Calculations on CsTlCl₃ (cesium thallium chloride) (space group Fm3̄m, cubic) with rSCAN yield a unit-cell volume (Z = 8) of 1386 Å³.
Calculations on PtGeTe (space group Pmn2₁, orthorhombic) with r²SCAN+SOC yield a unit-cell volume (6 atoms) of 129.6 Å³.
With MACE-MPA-0 (machine-learned potential), we obtain for SnGe₄ (tin germanide) (space group R3m, rhombohedral) a unit-cell volume (hexagonal axes) of 768.2 Å³, a number of formula units Z of 6 and a volume per atom of 25.61 Å³.
Calculations on InOBr (space group Pmmn, orthorhombic) with PET-OMat-S+D3(BJ) (machine-learned potential) yield a unit-cell volume (Z = 2) of 130.0 Å³.
Calculations on Sn₃PbSSe₂Te (space group Pmmm, orthorhombic) with PET-OMat-S (machine-learned potential) yield a unit-cell volume of 230.6 Å³, a number of formula units Z of 1 and a volume per atom of 28.83 Å³.
Calculations on GeSi3 (space group C2/m) with PET-MAD-S 1.6 (machine-learned potential) yield a unit-cell volume of 332.0 Å³ and a number of atoms in the cell of 16.
With r²SCAN, we obtain for Be₃PN (space group Imma, orthorhombic) a unit-cell volume (20 atoms) of 180.8 Å³ and a volume per atom of 9.040 Å³.
Calculations on BiSbTe₃ (space group R3m, rhombohedral) with DFT-LDA yield a unit-cell volume (hexagonal axes) of 483.7 Å³ and a number of formula units Z of 3.
With MS2, we obtain for w-BN (space group P6₃mc, hexagonal) a unit-cell volume of 23.41 Å³ and a number of formula units Z of 2.
Calculations on Sc₂Al₃SiGe (space group Cm, monoclinic) with BEEF-vdW yield a unit-cell volume of 243.5 Å³ and a number of atoms in the cell of 14.
Calculations on ordered W₀.₂₅Mo₀.₇₅S₂ (space group Pmm2, orthorhombic) with rev-vdW-DF2 yield a unit-cell volume (12 atoms) of 215.6 Å³.
Calculations on NaHf7Si7Te7 (space group C2/c) with r²SCAN yield a unit-cell volume of 2193 Å³ and a number of atoms in the cell of 88.
Calculations on PtCu₂Al intermetallic (space group Fm3̄m, cubic) with r²SCAN yield a unit-cell volume of 209.3 Å³ and a number of atoms in the cell of 16.
With r²SCAN, we obtain for K₂CaNpF₈ (potassium calcium neptunium fluoride) (space group I4̄m2, tetragonal) a unit-cell volume of 373.2 Å³ and a number of atoms in the cell of 24.
With GGA-PBEsol, we obtain for YScPt₂Sb₂ (yttrium scandium platinum antimonide) (space group P4̄m2, tetragonal) a unit-cell volume (Z = 1) of 132.6 Å³.
With r²SCAN, we obtain for VTa₄HfC₆ (vanadium tantalum hafnium carbide) (space group P3̄m1, trigonal) a unit-cell volume (12 atoms) of 131.6 Å³ and a volume per atom of 10.97 Å³.
Calculations on CsSrF₃ (cesium strontium fluoride) (space group Im3̄, cubic) with r²SCAN yield a unit-cell volume (40 atoms) of 861.2 Å³ and a volume per atom of 21.53 Å³.
Calculations on Cd₅Mg₃S₇Se (space group R3m, rhombohedral) with PET-MAD-S 1.6 (machine-learned potential) yield a unit-cell volume (hexagonal axes) of 1189 Å³ and a number of atoms in the cell of 48.
Calculations on GaAl₂S₃ (gallium aluminum sulfide) (space group C2/m, monoclinic) with SevenNet-0+D3(BJ) (machine-learned potential) yield a unit-cell volume of 493.5 Å³ and a number of atoms in the cell of 24.
Calculations on VMoN₂ (vanadium molybdenum nitride) (space group P312, trigonal) with r²SCAN yield a unit-cell volume of 111.5 Å³ and a number of formula units Z of 3.
With optB88-vdW, we obtain for InGa2PAs2 (space group I-4m2) a unit-cell volume (12 atoms) of 298.8 Å³ and a volume per atom of 24.90 Å³.
With r²SCAN, we obtain for InAl₂NSb₂ (space group Cm, monoclinic) a unit-cell volume of 275.2 Å³ and a number of formula units Z of 2.
With r²SCAN, we obtain for ZrBe₂H₂ (zirconium beryllium hydride) (space group P3̄m1, trigonal) a unit-cell volume (5 atoms) of 41.95 Å³.
With PET-OMat-S (machine-learned potential), we obtain for Ta₂O₅ (tantalum oxide) (space group Pmmn, orthorhombic) a unit-cell volume of 197.9 Å³ and a number of atoms in the cell of 14.
With GGA-PBEsol, we obtain for GaAl₆As₅Bi₂ (space group R3m, rhombohedral) a unit-cell volume (hexagonal axes, Z = 3) of 1059 Å³.
Calculations on LiSbO₃ (space group Pnna, orthorhombic) with r²SCAN yield a unit-cell volume (20 atoms) of 216.6 Å³.
With r²SCAN, we obtain for Sc₂TiP₃ (scandium titanium phosphide) (space group P3̄m1, trigonal) a unit-cell volume of 105.5 Å³ and a number of atoms in the cell of 6.
With HSE, we obtain for Sr₆SnO₈ (strontium tin oxide) (space group Fm3̄m, cubic) a unit-cell volume of 1036 Å³ and a number of atoms in the cell of 60.
Calculations on Ba2FeTaO6 (space group P4/mmm) with PET-OMat-S (machine-learned potential) yield a unit-cell volume of 138.8 Å³ and a number of formula units Z of 1.
Calculations on La₃Ir₂Pt₂Ge₄ (lanthanum iridium platinum germanide) (space group Immm, orthorhombic) with r²SCAN yield a unit-cell volume of 458.3 Å³ and a number of atoms in the cell of 22.
With SevenNet-l3i5 (machine-learned potential), we obtain for In2BiF (space group P4/nmm) a unit-cell volume (8 atoms) of 221.1 Å³.
Calculations on Ta₂TiC₃ (tantalum titanium carbide) (space group Immm, orthorhombic) with PET-OMAD-S (machine-learned potential) yield a unit-cell volume (12 atoms) of 127.2 Å³.